Computed values

With r²SCAN, we obtain for Sr<sub>2</sub>ScIr<sub>4</sub>Sn<sub>3</sub> in P-4m2 an imaginary dielectric function ε<sub>2</sub> (interband only) at 0.5 eV of 49, an imaginary dielectric function ε<sub>2</sub> (interband only) at 0.75 eV of 29, an imaginary dielectric function ε<sub>2</sub> (interband only) at 1 eV of 27, an imaginary dielectric function ε<sub>2</sub> (interband only) at 1.25 eV of 24, an imaginary dielectric function ε<sub>2</sub> (interband only) at 1.5 eV of 18 and an imaginary dielectric function ε<sub>2</sub> (interband only) at 2 eV of 15.
With r²SCAN, we obtain for Ni<sub>2</sub>RuZnN in P4/mmm an imaginary dielectric function ε<sub>2</sub> (interband only) at 3 eV of 8.1 and an imaginary dielectric function ε<sub>2</sub> (interband only) at 5 eV of 9.0.
Calculations on Sr8RuRhO12 in R-3 with MACE-MPA-0 (machine-learned potential) (remark: without LO-TO splitting) yield a top zone-centre optical mode of 548 cm⁻¹.
With LDA, we obtain for C<sub>7</sub>BrF<sub>4</sub>N in Pna2<sub>1</sub> an effective mass of electrons of 2.38 m_0.
Calculations on a (1-11) slab of NaP<sub>15</sub> in P-1 (terminated by 3 P over 3 P and 3 P, from the bulk band edges) with HSE06 yield a surface electron affinity of 3.78 eV.
Calculations on MgErCu<sub>2</sub> in Fm-3m with PET-OMat-S (machine-learned potential) (remark: not the ground state; without LO-TO splitting) yield a top zone-centre optical mode of 227 cm⁻¹.
With r2SCAN+rVV10, we obtain for Rb<sub>4</sub>Ce<sub>3</sub>CrS<sub>8</sub> in R-3m an E<sub>form</sub> of -1.83 eV atom⁻¹.
With TM, we obtain for La6PSb5 in C2/m (remark: doubtful: it includes the strain energy of another functional's geometry) an E<sub>form</sub> of -1.33 eV atom⁻¹.
Experiment gives HgS (P3121) a density of 8.1 g/cm³ (trigonal, red, 293 K). Experiment gives HgS (phase not stated) a cohesive energy of 2.04 eV per atom (298 K). Calculations on α-HgS in P3<sub>1</sub>21 with r²SCAN yield a D<sub>calc</sub> of 7.62 g/cm^3, a decomposition energy ΔE<sub>d</sub> (compound minus competing phases) of -140 meV/atom and an energy of cohesion of 1.95 eV atom⁻¹.
With r2SCAN, against HSE06's band edges, we obtain for K<sub>Ba</sub> in Ba<sub>3</sub>Te<sub>2</sub>O<sub>9</sub> in P6<sub>3</sub>/mmc a donor CTL below the CB minimum of 3.79 eV, a min(E<sub>T</sub> − E<sub>V</sub>, E<sub>C</sub> − E<sub>T</sub>) for the deepest defect level of 0.88 eV and a dopant acceptor ionization energy E<sub>A</sub> − E<sub>V</sub> of 0.88 eV.
With r²SCAN, we obtain for LaCuAgIn in F-43m (remark: metallic, and in good metals electrons carry most of the heat) a ratio of bulk modulus to shear modulus of 4.14, a speed of longitudinal sound waves of 3.51 km/s, a shear wave velocity of 1.50 km/s, a mean sound velocity v<sub>m</sub> of 1.69 km/s, a θ<sub>D</sub> of 180 K and a minimum lattice contribution to the thermal conductivity of 0.46 W/(m·K).
Calculations on melt-quenched amorphous Se<sub>29</sub>Te<sub>27</sub>S<sub>26</sub>Ge<sub>18</sub> with r2SCAN+rVV10 (remark: a learned potential made the glass; this method failed its lab check; its conductivities tend to be low) yield an Allen–Feldman thermal conductivity κ<sub>AF</sub> at T = 100 K of 0.124 W/(m·K), an Allen–Feldman thermal conductivity κ<sub>AF</sub> at T = 150 K of 0.130 W/(m·K), an Allen–Feldman thermal conductivity κ<sub>AF</sub> at T = 200 K of 0.133 W/(m·K), an Allen–Feldman thermal conductivity κ<sub>AF</sub> at T = 250 K of 0.135 W/(m·K), an Allen–Feldman thermal conductivity κ<sub>AF</sub> at T = 400 K of 0.137 W/(m·K) and an Allen–Feldman thermal conductivity κ<sub>AF</sub> at T = 500 K of 0.137 W/(m·K).
With r²SCAN, we obtain for Ti<sub>3</sub>TaFe<sub>2</sub>NiIrAs<sub>4</sub> in Pmm2 (remark: without LO-TO splitting) a top zone-centre optical mode of 376 cm⁻¹.
Calculations on the SiGe(110)/Gd<sub>3</sub>NbO<sub>7</sub>(100) interface with r2SCAN+rVV10 with HSE06 band edges (remark: 4f levels left out) yield a valence band offset ΔE<sub>v</sub> (positive if lower in Gd<sub>3</sub>NbO<sub>7</sub>) of 3.74 eV and a conduction band offset ΔE<sub>c</sub> (positive if lower in Gd<sub>3</sub>NbO<sub>7</sub>) of 0.490 eV.
Calculations on Na<sub>2</sub>InCrO<sub>4</sub> in P2/m with r2SCAN+U yield a magnetization M of 0.00 μ_B/atom.
With r²SCAN, we obtain for melt-quenched amorphous ZnO-SiO<sub>2</sub>-SnO<sub>2</sub>-Ga<sub>2</sub>O<sub>3</sub> (20.8 mol% SiO<sub>2</sub>, 19.8 mol% SnO<sub>2</sub> and 4.2 mol% Ga<sub>2</sub>O<sub>3</sub>, balance ZnO) (remark: a learned potential made the glass) an ε(0) of 11.424.
With r2SCAN + spin-orbit coupling, we obtain for valence-band holes in CsTbS<sub>2</sub> in R-3m a highest power factor normalised by the relaxation time at room temperature of 7.9 ×10¹⁰ W/(m K² s), a highest power factor normalised by the relaxation time at 600 K of 30 ×10¹⁰ W/(m K² s) and a highest power factor normalised by the relaxation time at 900 K of 51 ×10¹⁰ W/(m K² s).
Calculations on Pt<sub>2</sub>CuIn in P4/mmm with r²SCAN yield a Pt 5d PDOS at E<sub>F</sub> (states/eV/Pt atom) of 0.22, a Cu 3d PDOS at E<sub>F</sub> (states/eV/Cu atom) of 0.12, an In 5s PDOS at E<sub>F</sub> (states/eV/In atom) of 0.087 and an In 5p PDOS at E<sub>F</sub> (states/eV/In atom) of 0.21.
With r2SCAN+U, we obtain for Rb2KCeBr6 in P21/c a Rb 4p orbital occupancy per atom of 6.0, a VBM-referenced center of mass of the occupied Rb 4p partial DOS of -10.41 eV, a K 3p orbital occupancy per atom of 6.0, a VBM-referenced center of mass of the occupied K 3p partial DOS of -13.07 eV, a Ce 5d orbital occupancy per atom of 1.6 and a Ce 4f orbital occupancy per atom of 1.2.
With r²SCAN, we obtain for the (101) surface of Ti3C2N in Immm (ending in TiC over TiN) a tensile surface stress τ averaged over in-plane directions of 0.9 N/m.
With r2SCAN+U, we obtain for Tl<sub>3</sub>MnO<sub>4</sub> in P6<sub>3</sub> a highest magnetic moment on any atom of 1.56 Bohr magnetons, a volume magnetization μ<sub>0M</sub> of 0.14 T and a ferromagnetic stabilization energy relative to the lowest competing magnetic order of 1 meV per magnetic atom.
With r2SCAN with HSE06 band edges, we obtain for v<sub>Ga</sub> in Ga<sub>2</sub>SbP in I-42d (in the growth regime where the defect forms most readily) a defect formation energy of the +1 charge state for E<sub>F</sub> at the valence band edge of 2.42 eV, a defect formation energy of the 0 charge state for E<sub>F</sub> at the valence band edge of 3.11 eV, a defect formation energy of the -1 charge state for E<sub>F</sub> at the valence band edge of 3.22 eV, a defect formation energy of the -2 charge state for E<sub>F</sub> at the valence band edge of 3.82 eV and a defect formation energy of the -3 charge state for E<sub>F</sub> at the valence band edge of 4.57 eV.
With r2SCAN+rVV10, we obtain for C13H10BrNO2 in P-1 a Br quadrupolar coupling constant C<sub>Q</sub> (absolute value) of 549 MHz and a highest-frequency Br NQR line of 274 MHz.
With r2SCAN+U, we obtain for NaAlNpO<sub>5</sub> in C2/c a formation energy relative to the convex hull of 82 meV/atom and a D<sub>calc</sub> of 5.48 g/cm^3.